First-principles data

compound; symmetry; case; functional; remark; result
hexagonal ScTiN2(10-10) surface; P6_3/mmc, no. 194; -; RPBE; -; H adsorption energy (RPBE) -0.35 eV
orthorhombic K3Pt2O4; Cmcm, no. 63; -; r2SCAN; -; "E_above_hull 0.0 meV atom⁻¹; atomisation energy per atom 4.02 eV atom⁻¹; mass density 5.86 g/cm3; formation enthalpy with spin-orbit coupling -1.217 eV atom⁻¹"
orthorhombic CBr2Te4; Pna2_1, no. 33; -; rMS-RPBEl; doubtful: it includes the strain energy of another functional's geometry; ΔH_f 0.22 eV atom⁻¹
monoclinic C10H12N2O2; P2_1, no. 4; -; r2SCAN+rVV10; -; "E_above_hull 227 meV atom⁻¹; atomisation energy per atom 4.79 eV atom⁻¹; mass density 1.47 g/cm3"
Pt3AlGeSi; P21/c; -; r2SCAN; -; "mass density 12.64 g/cm3; energy above the lowest-energy combination of other phases 11 meV atom⁻¹; atomisation energy per atom 5.62 eV atom⁻¹; density of states at the Fermi energy 0.21 per eV per atom"
VTaCN; P31m; -; PET-OMat-S (machine-learned potential); -; wavenumber of the lowest-lying optical phonon at the Brillouin zone centre (negative if imaginary) 137.2 cm-1
orthorhombic La3GaO6; Cmc2_1, no. 36; N on the O site (NO), 4a position with (x, y, z) = (0, 0.45, 0.7); r2SCAN with HSE06 band edges; -; "ZPL (e⁻ capture at q = 0) 3.13 eV; relaxation energy E_rel (electron capture, initial charge 0) 0.99 eV; average vibrational quantum for electron capture by a centre of charge 0 45 meV; Huang–Rhys factor (lower bound) for electron capture in the 0 charge state 21.7; free-to-bound emission peak (radiative electron capture, initial q = 0) 2.14 eV"
La2Mg4NiIr; Amm2; -; r2SCAN; -; ρλ along the worst axis 37.1 ×10⁻¹⁶ Ω m²
Ca2CrWO6; P-1; -; HSE06; -; theoretical E_gap 0.72 eV
monoclinic Pd2Pt8Zn; C2/m, no. 12; -; r2SCAN; -; "main component V_zz of the EFG tensor at Pd 0.97 ×10²¹ V/m²; EFG asymmetry (Pd) 0.21; modulus of the palladium nuclear quadrupole coupling e²Qq/h 15.4 MHz; max. NQR freq. (Pd) 4.59 MHz; main component V_zz of the EFG tensor at Zn -1.10 ×10²¹ V/m²; EFG asymmetry (Zn) 0.06"
V10Mn; C2/m; (100) surface, 13.7 Å film; r2SCAN+rVV10; -; DOS near E_F (about ±0.2 eV) 1.294 states/eV per atom
rhombohedral Na4PaU3S8; R-3m, no. 166; -; HSE06; -; theoretical E_gap 0.00 eV
triclinic C5H11N2O5P; P-1, no. 2; -; r2SCAN+rVV10; -; "elastic tensor component C24 -1.4 GPa; elastic tensor component C25 0.9 GPa; elastic tensor component C26 -12.5 GPa; elastic tensor component C34 -1.0 GPa; elastic tensor component C35 -4.4 GPa; elastic tensor component C36 -2.8 GPa"
monoclinic Ca8AgSn2; C2/m, no. 12; -; r2SCAN; -; "first-neighbor distance r(Ca–Ag) 3.15 angstrom; first-neighbor distance r(Ca–Sn) 3.19 angstrom"
tetragonal ordered KMgAs0.5P0.5; P4mm, no. 99; C on the As site (CAs); r2SCAN+rVV10 with HSE06 band edges; -; "ZPL (h⁺ capture at q = -1) 1.18 eV; Franck–Condon shift for hole capture at charge -1 0.32 eV; mean phonon energy of the q → q + 1 hole-capture transition with q = -1 40 meV; lower-bound estimate of the Huang–Rhys parameter S for hole trapping in charge state -1 8.1; classical barrier for nonradiative hole capture in charge state -1 0.57 eV; peak emission energy E_em for hole capture at charge -1 (if radiative) 0.85 eV"
tetragonal Sc2NiIn; P4/mmm, no. 123; -; LDA; -; wavenumber of the lowest-lying optical phonon at the Brillouin zone centre (negative if imaginary) 102.0 cm-1
orthorhombic HoAu3; Pmmn, no. 59; -; OFR2; -; ΔH_f -0.76 eV atom⁻¹
tetragonal Na2MnAlS4; I-4, no. 82; -; r2SCAN; -; "main component V_zz of the EFG tensor at Mn 2.67 ×10²¹ V/m²; EFG asymmetry (Mn) 0.04; modulus of the manganese nuclear quadrupole coupling e²Qq/h 21.3 MHz; max. NQR freq. (Mn) 6.38 MHz; main component V_zz of the EFG tensor at Al 1.11 ×10²¹ V/m²; EFG asymmetry (Al) 0.01"
SrAgSF; P4/nmm; La on Sr's site; HSE06; "further charges may be stable; The perfect crystal gains by a distortion that a defect or a carrier set off in another calculation, so it is probably unstable at 0 K, and these numbers are for the undistorted form"; "transition level ε(+/0) measured from the VBM 2.30 eV; transition level ε(+/0) measured down from the CBM 0.01 eV"
monoclinic RuPd3Ge4; Pm, no. 6; +1% (001) biaxial strain; PET-MAD-S 1.6 (machine-learned potential); -; volume 15.9 Å³/atom
orthorhombic ordered W0.75Mo0.25Ru3; Pmm2, no. 25; -; HSE06; -; DOS near E_F (about ±0.4 eV) 0.835 states/eV per atom
trigonal ordered GaTe0.5Se0.5; P-3m1, no. 164; P-3m1 ordered phase, 0% dissimilar pairs; MACE-MPA-0+D3(BJ) (machine-learned potential); -; volume 27.0 Å³/atom
trigonal SrCa2Se3; P-3m1, no. 164; -; r2SCAN+rVV10; -; "bulk-to-shear modulus ratio 1.48; longitudinal sound velocity 4.87 km/s; transverse wave speed c_T 2.90 km/s; average sound speed v_avg 3.21 km/s; T_Debye 318 K; theoretical minimum κ_L 0.66 W/mK"
monoclinic Ca2ScRhO6; P2_1/c, no. 14; -; HSE06; -; theoretical minimum vertical gap between the valence and conduction bands 1.08 eV
orthorhombic Sc3Ti; Pmm2, no. 25; -; r2SCAN; -; ρλ along the worst axis 78.5 ×10⁻¹⁶ Ω m²
orthorhombic Sr3PbSe4; Pmmm, no. 47; -; r2SCAN+rVV10; -; "m*_DOS (electrons) 1.1 m_e; effective density of states for electrons at T = 300 K 2.7e+19 cm^-3; energy separation to the next conduction band 0.63 eV; effective mass (holes) 0.49 m_e; m*_DOS,h 0.68 m_e; valence band effective density of states N_v at 300 K 1.4e+19 cm^-3"
monoclinic CsKGeSe2S; C2/m, no. 12; -; r2SCAN+rVV10; -; "E_above_hull 2 meV atom⁻¹; atomisation energy per atom 3.45 eV atom⁻¹; mass density 3.71 g/cm3"
monoclinic NiCoSeS3; P2_1, no. 4; double counting: fixed, bands: r2scan, kelvin: 600; r2SCAN+DMFT at 600 K with a fixed double counting; -; share of the density of states projected onto magnetic ions at the poorer gap edge in dynamical mean-field theory (0 if there is no gap or a wide band sets it) 0.00 %
triclinic CaLa7Y4; P-1, no. 2; -; r2SCAN; -; "average Bader volume of Ca 19.6 Å3; average Bader volume of La 40.7 Å3; average Bader volume of Y 35.5 Å3"
monoclinic KBiW2O8 (potassium bismuth tungstate); C2/c, no. 15; -; r2SCAN; -; ΔH_f -2.19 eV atom⁻¹
antiperovskite Co3PdN; -; -; r2SCAN; -; mass density 9.06 g/cm3
tetragonal RuO2 (ruthenium dioxide); P4_2/mnm, no. 136; (101) face; r2SCAN; -; E_surf 1.60 J m⁻²